Simulation summary

Formula  Space group  Theory  Result
As2Se3  C2/m  vdW-DF-cx  volume of the unit cell (Z = 4) 469.5 Å³
NbO(PO4)  P4/n, tetragonal  r²SCAN  unit-cell volume (14 atoms) 169.1 Å³
Tb7MnI12  R-3, rhombohedral  r²SCAN  unit-cell volume (hexagonal axes) 2290 Å³; number of atoms in the cell 60
Cs4BiSbCl12  P-3m1  MACE-MPA-0 (machine-learned potential)  cell volume V (18 atoms) 730.5 Å³
CuFeMnO4  Cmcm, orthorhombic  PBE+U  unit cell volume 310.5 Å³; number of formula units Z 4
BaSrZnLaTe4  P2/m, monoclinic  PET-OMat-S (machine-learned potential)  cell volume 288.0 Å³; number of atoms in the cell 8
In3Ag2Co2Sb3  P3m1  PET-OMat-S (machine-learned potential)  unit cell volume 219.8 Å³; number of atoms in the cell 10; volume per atom 21.98 Å³
RbAgF2  R-3m, rhombohedral  PET-MAD-S 1.6 (machine-learned potential)  unit cell volume (hexagonal axes, Z = 3) 295.0 Å³; volume per atom 24.58 Å³
TlKHgTe  F-43m, cubic  PBEsol  unit-cell volume 509.5 Å³; number of atoms in the cell 16; volume per atom 31.84 Å³
ordered Sn0.5Ge0.5F4  Cmmm, orthorhombic  r2SCAN+rVV10  unit-cell volume 236.0 Å³; number of atoms in the cell 20
NaRu(PO4)2  R-3, rhombohedral  r²SCAN  cell volume (hexagonal axes) 455.4 Å³; number of atoms in the cell 36
ZnPtTaO6  P42nm, tetragonal  r²SCAN  unit cell volume (18 atoms) 201.4 Å³; volume per atom 11.19 Å³
BaCO3  Pmmn  PBE  cell volume 138.6 Å³; number of atoms in the cell 10
PtIrTe3  R-3m, rhombohedral  r2SCAN+rVV10  unit cell volume (hexagonal axes) 712.2 Å³; number of formula units Z 6; volume per atom 23.74 Å³
RbPt4Tl  Cmmm, orthorhombic  LDA  volume of the conventional unit cell (Z = 2) 270.0 Å³
KUPuBr6  P-31c, trigonal  r2SCAN+U  volume of the unit cell 714.6 Å³; number of atoms in the cell 18